Formula & Space group & System & Theory & Cell volume per atom [A^3/atom] \\
\hline
MgCeRu2P2 & P-3m1 & - & PET-OMat-S (machine-learned potential) & 17 \\
Al₃Fe₂ & I4/mmm, no. 139 & - & r2SCAN meta-GGA & 12 \\
AlNiGe & F4̄3m, no. 216 & +0.8% uniaxial strain along [110] & HSEsol & 14 \\
Pt₁₂Mg₃Sb & P4/mmm, no. 123 & - & r2SCAN meta-GGA & 16 \\